r2SCAN+U and HSE06 predicts that LiFeAs2O7 (space group No. 5) has a high-frequency dielectric constant of 3.48, an index of refraction (n) of 1.86, an optical anisotropy Δn of 0.032, a reflectance in the transparent region below the gap of 0.091, a high-frequency polarizability α_∞ of 13.9 Å³ per formula unit and a highest longitudinal-optic (LO) polar mode frequency of 999 1/cm.
DFT (r2SCAN) predicts that MgCrN2 (space group No. 166) has a largest atomic magnetic moment of 1.89 μB, a net magnetization of 0.63 T, a magnitude of the spin polarization at the Fermi level of 100 % and an energy change from FM to the most stable non-FM ordering of 10 meV per magnetic atom.
rVV10 predicts that TiW3S4Se4 (space group P3m1) has a V/N of 20 Å³ per atom.
r2SCAN+rVV10 with HSE06 band edges predicts that selenium on the indium site in In2Se2S (space group No. 109) (remark: further charges may be stable) has a no. of unpaired e⁻ (charge +1) of 0.00, a no. of unpaired e⁻ (charge 0) of 1, a no. of unpaired e⁻ (charge -1) of 0.00 and a no. of unpaired e⁻ (charge -3) of 0.00.
DFT (r2SCAN) gives NpNi2Ge2 (space group No. 139) (remark: One compound that might be among its lowest competing phases, NpNi5Ge3 (structure by analogy, space group Pnma, with 36 atoms in its primitive cell), went uncalculated, so the energy above the hull may be too low) a formation energy relative to the convex hull of 0.0 meV atom⁻¹.
r2SCAN+rVV10 gives Sn3As (space group No. 25) a density of electronic states at ε_F of 0.39 per eV per atom.
r2SCAN+rVV10 predicts that a-La2O3-TiO2 (molar ratio 46:54) (remark: a learned potential made the glass; this method failed its lab check; its conductivities tend to be low) has an Allen-Feldman thermal conductivity at 100 K of 0.413 W/mK, an Allen-Feldman thermal conductivity at 150 K of 0.555 W/mK, an Allen-Feldman thermal conductivity at 200 K of 0.655 W/mK, an Allen-Feldman thermal conductivity at 250 K of 0.724 W/mK, an Allen-Feldman thermal conductivity at 400 K of 0.833 W/mK and an Allen-Feldman thermal conductivity at 500 K of 0.866 W/mK.
hybrid DFT (HSE06) predicts that O on As's site in ZnAlAsSe (space group R3m) has a (+/-) CTL above the VBM of 1.63 eV and a (+/-) CTL below the CBM of 0.78 eV.
GLLB-SC gives ordered MgSe0.5Te0.5 (space group No. 166) an electron band mass of 0.29 m_e.
DFT (r2SCAN) predicts that Tm4RhIn (space group No. 216) has a maximum phonon frequency of 156 1/cm, an average phonon frequency ⟨ω⟩ of 97 1/cm, a Debye temperature θ_D from the average phonon frequency of 185 K, a width of the largest phonon bandgap of 7 1/cm, a ZPVE of 18.0 meV atom⁻¹ and a c_v at 298 K of 0.164 kJ/(kg K).
HSE06+SOC predicts that ordered CuIn0.5Ga0.5S2 (space group No. 121) has a ratio of a-axis electrical conductivity to relaxation time at 900 K without doping of 0.0010 ×10¹⁸ per Ω m s and an intrinsic c-axis conductivity normalised by the relaxation time τ at 900 K of 0.00095 ×10¹⁸ per Ω m s.
r2SCAN+rVV10 gives LiPt2Te3 (space group No. 164) a shear elastic modulus of 18 GPa and a Young's modulus of 47 GPa.
r2SCAN+rVV10 predicts that WO(SO4)2 (space group No. 14) has a theoretical minimum direct energy gap of 4.25 eV and a theoretical E_g^SOC of 4.12 eV.
DFT (r2SCAN) gives YbCd4O(BO3)3 (space group No. 8) an electron band mass of 44.00 m_e.
r2SCAN+U+rVV10 predicts that MgMnCl4 (space group No. 166) has a Mg-site V_zz of 0.32 ×10²¹ V/m², an asymmetry parameter of the electric field gradient at Mg of 0.00, a Mg quadrupolar coupling magnitude of 1.52 MHz, a highest zero-field quadrupole resonance frequency of the Mg nuclei of 0.456 MHz, a Mn-site V_zz of 0.56 ×10²¹ V/m² and an asymmetry parameter of the electric field gradient at Mn of 0.00.
r2SCAN+rVV10 and r2SCAN gives CdBeTe2 (space group I-42d) a dimensionless Fröhlich coupling strength for electrons of 0.524, an electron polaron binding energy of 13 meV, an e⁻ polaron eff. mass of 0.37 m_e, a hole Fröhlich coupling constant of 0.561, a binding energy of the hole polaron of 14 meV and an averaged LO-phonon energy E_LO of 25 meV.